DFT results

compound; space group; theory; result
Ru2Sr3O9; P-1, no. 2; r²SCAN; "energy above hull 19 meV/atom; cohesive energy 5.11 eV/atom; density 5.19 g/cm³"
Fe2(HPO3)F2; Pnma; r2SCAN+U; "energy above hull 0.0 meV/atom; density 3.76 g/cm³"